Crystal, Space group, System, Theory, Remark, Result
TlAcI, P-3m1, -, r2SCAN+rVV10, -, density-of-states mass of conduction electrons 1.8 m_e; effective density of states in the conduction band at 300 K 5.9e+19 per cm³; energy distance from the lowest conduction band to the next 0.69 eV; mh 0.62 m_e; valence-band density-of-states effective mass 0.54 m_e; Nv at 300 K 1e+19 per cm³
YScO4, Cm, +1% biaxial strain in the (010) plane, HSE06+BSE, -, binding energy of the first direct exciton 1.215 eV; spectral position of the lowest-energy bright exciton 4.222 eV; real part of the complex refractive index at 589 nm with excitonic effects 2.113
"amorphous lanthanum-hafnium-oxygen (18.2 at.% La, 18.2 at.% Hf and 63.6 at.% O)", -, "ruthenium substituting for hafnium (Ru(Hf)), mean over sites", HSE06, this method missed its lab check; a learned potential made the glass; often inside a band, "vertical charge transition level above the VBM, charge +1 to +2 -0.16 eV; vertical trap depth below the conduction band edge for q = +1 → +2 5.52 eV"
Ni4PdPt3, P4/mmm, -, r2SCAN, -, 3d-projected electron count per Ni site in the occupied bands 8.7; occupied Ni 3d band centre relative to EF -1.87 eV; 4d-projected electron count per Pd site in the occupied bands 9.3; occupied Pd 4d band centre relative to EF -3.12 eV; 5d-projected electron count per Pt site in the occupied bands 9.0; occupied Pt 5d band centre relative to EF -3.52 eV
CaRu(BO3)2, R-3, -, r2SCAN, -, mean Bader charge on calcium atoms 1.66 e; mean Bader charge on ruthenium atoms 1.98 e; mean Bader charge on boron atoms 2.41 e; mean Bader charge on oxygen atoms -1.41 e
HgSnBi2, I-42d, -, r2SCAN, -, E_f 0.11 eV per atom
YZr5Ru6, Cmmm, -, r2SCAN, -, shear modulus 82.7 GPa; Young's modulus E 215 GPa; ν 0.30; volumetric mass density 9.02 g/cm3; bulk modulus (K) 178 GPa; A^U 0.49
Zn3(AsO4)2·4H2O, P-1, -, r2SCAN, -, average on-site force constant of Zn 169 N/m; average on-site force constant of H 258 N/m; average on-site force constant of As 791 N/m; average on-site force constant of O 365 N/m
Ce2RhIn8, P4/mmm, -, r2SCAN, -, "mean linear CTE at 300 K 14.1 ×10⁻⁶ K⁻¹; mean CLTE, 300 K to 1000 K 14.3 ×10⁻⁶ K⁻¹; fully quasi-harmonic thermal expansion coefficient at 300 K 15.4 ×10⁻⁶ K⁻¹; Gruneisen constant at 300 K 1.65; (∂P/∂T)_V at 300 K 2.8 MPa/K; zero-point volume expansion 0.34 % of volume"
Ca2W3O8, Cm, -, r2SCAN and r2SCAN+U, signs depend on the cell's orientation, linear electrooptic coefficient r53 (ionic term) 1.00 pm/V; linear electrooptic coefficient r31 (ionic term) 1.35 pm/V; linear electrooptic coefficient r33 (ionic term) 2.32 pm/V; linear electrooptic coefficient r51 (ionic term) -1.01 pm/V; linear electrooptic coefficient r42 (ionic term) -0.14 pm/V; linear electrooptic coefficient r11 (ionic term) 1.17 pm/V
KP3, P1, temperature: 300, Boltzmann equation in r2SCAN, -, average phonon linewidth-to-frequency ratio at 300 K from the Boltzmann transport equation with r2SCAN 15.54 %
CaMg9Au2, I41/amd, -, r2SCAN, -, mean Bader charge on calcium atoms 1.35 e; mean Bader charge on gold atoms -4.46 e
TbErAg2Se4, Cmm2, "thulium substituting for terbium (Tm(Tb)), in the growth that favours it most", r2SCAN with HSE06 band edges, -, formation energy at the VBM for charge state 0 0.02 eV
CePt3B, P4mm, -, r2SCAN, -, mean Bader charge on cerium atoms 1.70 e; mean Bader charge on platinum atoms -0.67 e; mean Bader charge on boron atoms 0.31 e
Al0.25Ga0.75Sb/AlSb on InAs(001), -, -, HSE06 with spin–orbit coupling, -, conduction band step from Al0.25Ga0.75Sb to AlSb 0.182 eV; valence band step from AlSb to Al0.25Ga0.75Sb 0.339 eV; computed energy gap of Al0.25Ga0.75Sb 0.898 eV; computed energy gap of AlSb 1.419 eV
ZnAlON, Pca21, -, HSE06, -, computed bandgap energy 3.67 eV
Ba2OSe, Cmc21, -, r2SCAN+rVV10, -, ΔE_hull 142 meV per atom; cohesion energy 4.97 eV per atom; volumetric mass density 4.83 g/cm3
LaPTe, Pnma, -, r2SCAN+rVV10, -, principal EFG component Vzz at the Te site 6.50 ×10²¹ V/m²; Te quadrupolar asymmetry parameter ηQ 0.70
diamond(110)–YAu interface, -, -, r2SCAN with HSE06 band edges, this method failed its lab check, φBn 4.16 eV; φBp 1.13 eV
Mg4Ag2Cu, R-3m, "tin substituting for magnesium (Sn(Mg)) (11-fold site), 1 in 16", LDA, -, density of electronic states g(E) within roughly 0.4 eV on either side of the Fermi level 0.320 states/eV per atom
Hg3SnSeTe3, P4/mmm, on the lattice of Pb3SnSeTe3, OFR2, -, computed bandgap energy 0.00 eV
Zr2Se, P63/mmc, -, r2SCAN, -, shear modulus 56 GPa; Young's modulus E 144 GPa
La2Cu4ZnSi3, P-4m2, -, r2SCAN, -, reflectivity for light of wavelength 450 nm 47 %; reflectivity for light of wavelength 550 nm 44 %; reflectivity for light of wavelength 633 nm 47 %; reflectivity for light of wavelength 650 nm 48 %
Mg2ZrIn4, I4/mmm, -, r2SCAN, -, unscreened free-carrier plasma energy ħω_p 4.98 eV; energy of the lowest-lying plasmon 12.25 eV; −ε1/ε2 at 633 nm 0.11; opaque-surface solar absorptance α_sol 39 %; T_lum (film thickness 10 nm) 16 %; width of the hyperbolic region 0.00 eV
Sr4Mg3Ga, P4/mmm, -, r2SCAN, -, optical absorption per unit volume of a small spherical particle in water between 400 and 700 nm 35 μm²/μm³; optical absorption per unit volume of a small spherical particle in water between 700 and 1350 nm 8.4 μm²/μm³
α-aluminum oxide, -, hafnium–zinc defect pair (Hf(Al)–Zn(Al)), HSE06, -, (+/2+) defect level above the top of the valence band 0.21 eV; (+/2+) defect level below the bottom of the conduction band 7.90 eV; (0/+) defect level above the top of the valence band 0.39 eV; (0/+) defect level below the bottom of the conduction band 7.71 eV; (-/0) defect level above the top of the valence band 7.33 eV; (-/0) defect level below the bottom of the conduction band 0.78 eV
K2NaMnO4, Fddd, -, r2SCAN+U and HSE06, -, ε∞ 2.79; ε_ionic 6.58; refractive index 1.67; birefringence magnitude 0.025; reflectivity below the band gap 0.063; electronic polarizability 11.1 Å³ per formula unit
Ag4MnSe4, I-42m, -, r2SCAN, -, d ln M/d ln V 0.71; bulk modulus (K) 44.1 GPa
TiTa7, P4/mmm, -, GAM, -, average volume per atom 18.2 Å³/atom
Y2Ni3Ru, R-3m, -, r2SCAN, -, width of the hyperbolic region 0.00 eV; avg. Im ε_inter for λ from 800 to 2500 nm 53
CaPu2Br6, C2/m, -, r2SCAN+rVV10, -, width of the fully spin-polarized energy window below the VBM 4.08 eV; spin splitting between the conduction band edges 0.74 eV
SrZn2O3, Cmc21, temperature: 300, r2SCAN, -, "κph ∥ c (300 K, BTE, r2SCAN) 5.28 W/m·K"